orthorhombic Sr₂Ta₂O₇ in Cmc2₁, No. 36; r²SCAN; density: 7.00 g/cm³; energy above competing phases: -11 meV/atom; cohesive energy: 6.91 eV/atom
tetragonal BaSi₄ in I4/mmm, No. 139; RPBE (remark: doubtful); density of states within about 0.2 eV of the Fermi level: 0.383 states/eV per atom
tetragonal CaRu₂As₂ in I4/mmm, No. 139; PET-OMAD-S (machine-learned potential) (remark: without LO-TO splitting); highest zone-center phonon: 282 cm⁻¹
hexagonal Ca₃O₂(OH)₂ in P6₃mc, No. 186; HSE06; theoretical least direct gap: 5.83 eV
cubic LiLuIrSb in F4̄3m, No. 216; PBE; density: 11.52 g/cm³; energy above competing phases: 62 meV/atom; cohesive energy: 4.68 eV/atom; states at Fermi level: 0.01 per eV per atom
tetragonal NaLiTa₂O₆ in I4/mmm, No. 139; r²SCAN; density: 7.19 g/cm³; cohesive energy: 6.45 eV/atom
LiPN2 in I-42d; a learned potential, harmonic, on a structure that the potential relaxed and DFT didn't; lowest optical phonon at Γ (negative if imaginary) by a learned potential: 326 cm⁻¹; highest phonon at Γ without the LO shift by a learned potential: 1083 cm⁻¹; lowest phonon among the waves that double the cell (negative if imaginary) by a learned potential: 145 cm⁻¹; most imaginary phonon (negative, or 0 if there is none) by a learned potential: 0 cm⁻¹; top of the phonon spectrum by a learned potential: 1226 cm⁻¹; mean phonon frequency by a learned potential: 588 cm⁻¹
tetragonal RuCuAl in I4mm, No. 107; PBEsol; lowest optical phonon at the zone centre (negative if imaginary): 189.1 cm⁻¹